Computed values

crystal	symmetry	system	functional	PL FWHM (300 K, electron capture, initial charge 0) [eV]
Y₃ONS₂	C2/m, No. 12	P substituting for S, on the 4i (0.36, 0, 0.53) site	r2SCAN with HSE06 band edges	0.42